FeNi₃ (space group No. 194), (0001) slab | DFT (r2SCAN) | work function: 5.08 eV
ZrGa (space group No. 141), (0 0 1) slab, Zr termination above Ga | DFT (r2SCAN) | work function: 3.15 eV